Calculated properties

Task: estimate the r2SCAN+rVV10 result for silicon-boron-carbon glass (5 at.% Si, 20 at.% B and 75 at.% C, density 2.945 g/cm³) (remark: a learned potential made the glass).
Answer: calculated pressure 8.5 GPa

Q: What does r2SCAN+rVV10 give for amorphous C82Si18 at 2.303 g/cm³ (remark: a learned potential made the glass)?
A: The calculated pressure is -2.2 GPa.